At the MACE-MPA-0+D3(BJ) (machine-learned potential) level, GaScN₂ [Cm] shows a unit-cell volume of 202.6 Å³ and a number of atoms in the cell of 16.

At the LDA level, MgZn₂O₃ [P3m1] shows a volume of the conventional unit cell of 137.5 Å³ and a number of formula units Z of 2.

According to r²SCAN, Rh₂TaIn [Pmmm] has a volume of the conventional unit cell (4 atoms) of 64.72 Å³.

According to r²SCAN, La₃Hf₄N₃ [P-3] has a unit cell volume (Z = 8) of 1635 Å³.